Calculated properties

In experiments on VC (Fm-3m), the work function is 3.85 eV (298 K). rock-salt VC (100) was studied in DFT (r2SCAN), where its work function Φ equals 4.3 eV.
Ca2ReC2 (011) [Pnma] was studied in DFT (PBEsol), where its work function Φ equals 1.8 eV.
VGa2Al8 (001) [P-1] (13.9 Å thick film) was studied in MS-B86bl, where its work function Φ equals 4.2 eV.
BaMgCu2 (11-20) [R-3m] (4.5 Å thick film) was studied in DFT (r2SCAN) (remark: doubtful), where its work function Φ equals 2.9 eV.
Within hybrid DFT (HSE06), Sc3CoAl3Sn2 (10-10) [P-62m] (6.0 Å thick film) is found to have a work function Φ of 4.0 eV.
Within DFT (r2SCAN), Ta2AuAl (101) [I4/mmm] (outermost layer a half-occupied layer of Ta, subsurface Au) is found to have a work function Φ of 4.2 eV.
SrCa15 (001) [P4/mmm] (outermost layer 2 Ca, subsurface SrCa) was studied in DFT (r2SCAN), where its work function Φ equals 2.8 eV.
Pd3AuSb8 (0001) [R-3] (7.5 Å thick film) was studied in mBEEF, where its work function Φ equals 4.9 eV.
Within r2SCAN+rVV10, In2PAs (11-20) [P-6m2] (9.7 Å thick film) is found to have a work function Φ of 5.3 eV.
In experiments on SrRuO3 (perovskite, Pnma), the work function is 5.2 eV. tetragonal SrRuO3 (001) [I4/mcm] (outermost layer RuO2, subsurface SrO) was studied in DFT (r2SCAN), where its work function Φ equals 5.1 eV.
Within DFT (r2SCAN), Heusler Pd2MnSn (331) is found to have a work function Φ of 4.3 eV.
The (10-10) surface of WTi2O6 [P-31m] (12.9 Å film) was studied in DFT (r2SCAN), where its work function Φ equals 3.1 eV.
Zr6O (130) [P222_1] was studied in DFT (r2SCAN), where its work function Φ equals 3.6 eV.
Within r2SCAN+rVV10, TmS (100) [Fm-3m] is found to have a work function Φ of 2.4 eV.
Within DFT (r2SCAN), the (0001) surface of wurtzite InN [P63mc] (ending in N over In) is found to have a work function Φ of 6.1 eV.
Within r2SCAN+rVV10, HgSbAs (10-17) [R3m] (outermost layer Hg, subsurface Sb) is found to have a work function Φ of 4.8 eV.
The (0001) surface of Ni2AgSn4 [R-3m] (8.8 Å film) was studied in DFT (r2SCAN), where its work function Φ equals 4.3 eV.
Rh5Si3 (010) [Pbam] (15.2 Å thick film) was studied in DFT (LDA), where its work function Φ equals 4.5 eV.
The (011) surface of Y3Ag3Ga8 [Immm] (ending in Ga over Ga and Y) was studied in DFT (r2SCAN), where its work function Φ equals 4.1 eV.
Within DFT (r2SCAN), Sc2WAl3 (211) [P4_332] is found to have a work function Φ of 4.0 eV.
CuAg5 (001) [P4/mmm] (outermost layer Ag, subsurface Cu) was studied in DFT (r2SCAN), where its work function Φ equals 4.3 eV.
CaSc4Ga5 (110) [P4/mmm] (9.5 Å thick film) was studied in HSE03, where its work function Φ equals 3.7 eV.
Within r2SCAN+rVV10, TmSb (111) [Fm-3m] (outermost layer a half-occupied layer of Tm, subsurface Sb) is found to have a work function Φ of 2.5 eV.
Within HISS, a thin (100)-oriented layer of BaZnAl3 (~13 Å thick, outermost Zn replaced by Cd) is found to have a work function Φ of 3.6 eV.
CoNb3S6 (10-11) [P6_322] (outermost layer Nb, subsurface S, S, Nb, S and Co) was studied in DFT (r2SCAN), where its work function Φ equals 4.4 eV.
Rb3Au3Zn4 (0001) [P-3m1] was studied in DFT (r2SCAN), where its work function Φ equals 1.3 eV.
Within DFT (r2SCAN), half-Heusler YPdBi (110) [F-43m] (outermost layer YPdBi, subsurface YPdBi) is found to have a work function Φ of 3.5 eV.
A thin (001)-oriented layer of ThC (~8 Å thick, outermost Th replaced by Nb) was studied in hybrid DFT (HSE06), where its work function Φ equals 4.4 eV.
ThSiTe (001) [I4/mmm] (outermost layer Te, subsurface Th) was studied in r2SCAN+rVV10, where its work function Φ equals 5.1 eV.
Within HSE06+D3(BJ), a sheet of Ti2STe3 [Pm] (2 layers) (remark: doubtful) is found to have a work function Φ of 4.9 eV.
Within DFT (r2SCAN), Fe2Si (10-10) [P-62m] (outermost layer Fe, subsurface Si, Fe and Fe2Si) is found to have a work function Φ of 4.7 eV.
Within DFT (r2SCAN), Cu2GeSe3 (010) [Cc] (outermost layer Cu2Se2, subsurface CuGeSe2) is found to have a work function Φ of 5.6 eV.